DFT (r2SCAN) gives K2Al2H2O3 (C2/m, #12) a volume per atom of 15.3 Å^3/atom. r²SCAN+rVV10 gives the (211) surface of PtZnGe (F-43m) a γ_surf of 1.37 J/m2. evGW0@PBEsol gives Al3B3N3SbP2 (P31m) (+1.5% biaxial strain in the (0001) plane, other dimensions held) a calculated lowest direct bandgap of 1.329 eV and a median energy of optical transitions of 6.447 eV. DFT (r2SCAN) gives the In_Si-S_Si associate in c-elemental silicon a donor level (+1/0) above Ev of 0.62 eV. DFT (r2SCAN) predicts that BaCu2In3 (P6/mmm, #191) has an interband ε2 at 0.5 eV of 19, an interband ε2 at 0.75 eV of 28, an interband ε2 at 1 eV of 49, an interband ε2 at 1.25 eV of 43, an interband ε2 at 1.5 eV of 28 and an interband ε2 at 2 eV of 15. DFT (r2SCAN) predicts that ScMg3Pd2 (Pmc21) has a DOS at the Fermi level of 0.54 per eV per atom. DFT (r2SCAN) gives Rb7Er6IrS14 (R-3, #148) a K0 of 50 GPa. r²SCAN+rVV10 gives ordered In0.75Ga0.25Bi (P-43m, #215) a ħω_p of 3.45 eV, a Fermi-surface rms average of vF of 5.33 ×10⁵ m/s and a resistivity–mean free path product (ρλ) of 24.4 ×10⁻¹⁶ Ω m². DFT (r2SCAN) gives TaNbGe (Pnma, #62) an electric field gradient Vzz at Ta of -13.4 ×10²¹ V/m², a (Vxx − Vyy)/Vzz at the Ta site of 0.67, an unsigned quadrupole coupling constant (QCC) of Ta of 1023 MHz, a frequency of the uppermost Ta NQR line of 209 MHz, an electric field gradient Vzz at Nb of 3.47 ×10²¹ V/m² and a (Vxx − Vyy)/Vzz at the Nb site of 0.84. r²SCAN+rVV10 predicts that C4H7ONICl (P-1, #2) has an electric field gradient Vzz at Cl of 28.7 ×10²¹ V/m², a (Vxx − Vyy)/Vzz at the Cl site of 0.01, an unsigned quadrupole coupling constant (QCC) of Cl of 56.7 MHz and a frequency of the uppermost Cl NQR line of 28.3 MHz. hybrid DFT (HSE06) gives the Ge_i defect in gamma-trigermanium tetranitride (Fd-3m, #227) (remark: further charges may be stable) a transition level (+4/+2) above Ev of 1.53 eV, a transition level (+4/+2) below Ec of 1.91 eV, a transition level (+2/0) above Ev of 2.78 eV and a transition level (+2/0) below Ec of 0.66 eV. DFT (r2SCAN) predicts that Mg5RhPt4 (P4/mmm, #123) has an interband ε2 at 3 eV of 8.3 and an interband ε2 at 5 eV of 5.0. DFT (r2SCAN) gives Y2Ir2Al (Immm, #71) a second-order elastic constant C11 of 210 GPa, a second-order elastic constant C12 of 102 GPa, a second-order elastic constant C13 of 107 GPa, a second-order elastic constant C22 of 248 GPa, a second-order elastic constant C23 of 64.9 GPa and a second-order elastic constant C33 of 188 GPa. r²SCAN+rVV10 with HSE06 band edges gives tetragonal ZnSiAs2 (100) covered by cubic ZnSe (100), coincidence cell 3 (remark: not checked against measurements) a valence band offset Ev(ZnSe) − Ev(ZnSiAs2) of -0.53 eV and a conduction band offset Ec(ZnSe) − Ec(ZnSiAs2) of 0.11 eV. DFT (r2SCAN) gives EuHBr (europium hydride bromide) (P4/nmm, #129) (at 300 kelvin) a median phonon MFP for thermal transport of 12 nm, a median velocity of the phonons responsible for heat conduction of 1.6 km/s and a median relaxation time of heat-carrying phonons of 7.5 ps. r²SCAN+rVV10 predicts that C13H18N2O (P2_1, #4) has an electric field gradient Vzz at O of -14.7 ×10²¹ V/m², a (Vxx − Vyy)/Vzz at the O site of 0.27, an unsigned quadrupole coupling constant (QCC) of O of 9.07 MHz and a frequency of the uppermost O NQR line of 2.68 MHz.